Computed values

At the r²SCAN level, Ru7Si8 (space group P1) shows a conventional cell volume (Z = 1) of 201.3 Å³ and a volume per atom of 13.42 Å³. At the PET-OMAD-S (machine-learned potential) level, HfNb2Al (space group P4/mmm) shows a conventional cell volume (Z = 1) of 72.40 Å³. At the PET-MAD-S 1.6 (machine-learned potential) level, ordered ZnSe0.5Te0.5 (space group P-4m2) shows a conventional cell volume (4 atoms) of 102.2 Å³. At the PET-OMAD-S (machine-learned potential) level, Sc3SnC (space group Pm-3m) shows a conventional cell volume of 89.87 Å³ and a number of formula units Z of 1. According to LDA, TiWMoNi (space group F-43m) has a conventional cell volume of 223.1 Å³ and a number of formula units Z of 4. At the PBEsol level, TiSi2O6 (space group C222) shows a conventional cell volume (18 atoms) of 285.9 Å³ and a volume per atom of 15.88 Å³. At the PBEsol level, Hg2CuTi-type Ti2CoAl shows a conventional cell volume (Z = 4) of 222.7 Å³. At the PBEsol level, fluorite-type platinum dialuminide shows a conventional cell volume of 205.9 Å³ and a number of atoms in the cell of 12. According to r2SCAN+rVV10, NaLiTeO4 (space group P2/c) has a conventional cell volume of 168.0 Å³ and a number of formula units Z of 2. According to r2SCAN+rVV10, C3Sb5As (space group P-1) has a conventional cell volume (Z = 8) of 1709 Å³. At the r2SCAN+D3(BJ)+SOC level, Ta3NbC4 (space group Pm-3m) shows a conventional cell volume of 88.23 Å³ and a number of formula units Z of 1. At the HSE06 level, BaNbS3 (space group Pm-3m) shows a conventional cell volume of 114.0 Å³, a number of atoms in the cell of 5 and a volume per atom of 22.80 Å³.